Q: What does HSE06 give for tetragonal NbAs (I4_1md, tetragonal)?
A: The unit cell volume (Z = 4) is 138.0 Å³.

Task: estimate the optB86b-vdW result for monoclinic WO2 (P2_1/c, monoclinic).
Answer: unit cell volume 134.3 Å³ and number of formula units Z 4

Q: What does r2SCAN+rVV10 give for monoclinic RhNi3Te8 (C2/m, monoclinic)?
A: The unit cell volume is 553.9 Å³ and the number of atoms in the cell is 24.

Q: What does r²SCAN give for Pu3Cu2Si3 (Cmcm)?
A: The unit cell volume (32 atoms) is 609.0 Å³.

Task: estimate the PET-OMAD-S (machine-learned potential) result for orthorhombic Sn3PbSe4 (Cmmm, orthorhombic).
Answer: unit cell volume (16 atoms) 429.2 Å³

Q: What does SevenNet-l3i5 (machine-learned potential) give for tetragonal Nb2LuYO8 (I-4, tetragonal)?
A: The unit cell volume is 300.1 Å³, the number of formula units Z is 2 and the volume per atom is 12.50 Å³.

Q: What does r²SCAN give for rhombohedral Pb6Pd6Li5 (R-3, rhombohedral)?
A: The unit cell volume (hexagonal axes) is 979.2 Å³ and the number of formula units Z is 3.

Task: estimate the PBEsol result for trigonal Al3PAs2 (P3m1, trigonal).
Answer: unit cell volume (12 atoms) 264.2 Å³ and volume per atom 22.02 Å³

Task: estimate the r²SCAN result for cubic PbCdLa6 (Fm-3m, cubic).
Answer: unit cell volume (32 atoms) 1051 Å³ and volume per atom 32.85 Å³

Q: What does MACE-MPA-0 (machine-learned potential) give for tetragonal Pd4Pt2La2B (I4/mmm, tetragonal)?
A: The unit cell volume (18 atoms) is 319.3 Å³.

Q: What does r2SCAN+rVV10 give for Cs2PaNpSe6 (Fm-3m)?
A: The unit cell volume is 1333 Å³ and the number of formula units Z is 4.

Task: estimate the r²SCAN result for hexagonal SnIn2Au2 (P6_3/mmc, hexagonal).
Answer: unit cell volume (10 atoms) 233.8 Å³

Task: estimate the rSCAN result for B2 RhGa (Pm-3m).
Answer: unit cell volume (2 atoms) 27.07 Å³ and volume per atom 13.54 Å³

Task: estimate the r²SCAN result for monoclinic Co2WTa (P2_1/m, monoclinic).
Answer: unit cell volume 108.1 Å³ and number of atoms in the cell 8

Q: What does PBEsol give for tetragonal ordered Rb0.5K0.5N3 (I422, tetragonal)?
A: The unit cell volume is 277.0 Å³, the number of atoms in the cell is 16 and the volume per atom is 17.32 Å³.

Q: What does r2SCAN+rVV10 give for ReTe2 (P-6m2)?
A: The unit cell volume is 246.6 Å³ and the number of formula units Z is 3.

Q: What does HSE06 give for Sr4NiPtCu2P4 (Imm2)?
A: The unit cell volume (Z = 2) is 500.1 Å³.

Q: What does optB88-vdW give for trigonal WV3Ti6Si6 (P312, trigonal)?
A: The unit cell volume is 234.8 Å³, the number of atoms in the cell is 16 and the volume per atom is 14.67 Å³.

Task: estimate the r²SCAN result for tetragonal Sn3Nb4 (I4/mmm, tetragonal).
Answer: unit cell volume 274.6 Å³ and number of atoms in the cell 14

Q: What does PBE+U give for cubic Mn3MoBa4O12 (Im-3m, cubic)?
A: The unit cell volume is 529.6 Å³ and the number of formula units Z is 2.

Q: What does r²SCAN give for CaFeN2 (I-42d)?
A: The unit cell volume is 197.9 Å³ and the number of formula units Z is 4.

Q: What does PET-MAD-S 1.6 (machine-learned potential) give for orthorhombic AlGaSc (Pmma, orthorhombic)?
A: The unit cell volume is 105.8 Å³ and the number of atoms in the cell is 6.

Task: estimate the GFN1-xTB (tight binding) result for rhombohedral GaP (R-3m, rhombohedral).
Answer: unit cell volume (hexagonal axes) 282.7 Å³, number of formula units Z 6 and volume per atom 23.56 Å³

Q: What does HSE06 give for cubic AlZnMg (F-43m, cubic)?
A: The unit cell volume is 236.2 Å³ and the number of formula units Z is 4.

Q: What does HSE12s+SOC give for triclinic W4Ti (P-1, triclinic)?
A: The unit cell volume (Z = 1) is 79.01 Å³ and the volume per atom is 15.80 Å³.

Q: What does PBEsol give for orthorhombic Al5AsTe4 (Immm, orthorhombic)?
A: The unit cell volume (Z = 2) is 457.6 Å³.

Task: estimate the HSE06 result for orthorhombic BiLu5S4 (Immm, orthorhombic).
Answer: unit cell volume 431.5 Å³ and number of atoms in the cell 20

Q: What does HSE06 give for BiCuOSe (P4/nmm)?
A: The unit cell volume (8 atoms) is 138.2 Å³ and the volume per atom is 17.28 Å³.

Task: estimate the r²SCAN result for tetragonal GaKTe2 (I4/mcm, tetragonal).
Answer: unit cell volume 523.0 Å³ and number of atoms in the cell 16

Task: estimate the MACE-MPA-0 (machine-learned potential) result for rhombohedral Ga3InP3Sb (R3m, rhombohedral).
Answer: unit cell volume (hexagonal axes) 579.3 Å³ and number of formula units Z 3

Task: estimate the PET-OMat-S+D3(BJ) (machine-learned potential) result for BeWO4 (F-43m).
Answer: unit cell volume (Z = 4) 492.5 Å³

Q: What does EAM (force field) give for WFe2Al (Fm-3m) (remark: not the ground state)?
A: The unit cell volume (16 atoms) is 217.0 Å³.